Formula	Space group	Case	Functional	Remark	Result
Ca3Ag2Zn4	C2/m	-	r2SCAN	-	volume-normalised absorption cross-section of a small spherical particle in water over 400–700 nm 30 μm²/μm³; volume-normalised absorption cross-section of a small spherical particle in water over 700–1350 nm 4.5 μm²/μm³
Tl2SeS	Fmmm	-	r2SCAN	-	atomic volume 28.1 Å³ per atom
FeMo7(P2O7)8	P-1	-	r²SCAN+U	the magnetic order is undecided	site magnetic moment (max.) 4.13 μ_B; magnetization 0.09 T; magnetic energy difference ΔE = E_other − EFM (lowest-energy other order) -1 meV per magnetic atom
Li2ZnSnSe4(0 1 0)	Pc	LiZnSe2-terminated, with LiSnSe2 beneath	r2SCAN	-	outward shift δz of outer Zn atoms with respect to mid-slab -0.63 angstrom; outward shift δz of outer Se atoms with respect to mid-slab 0.12 angstrom; outward shift δz of outer Li atoms with respect to mid-slab -0.22 angstrom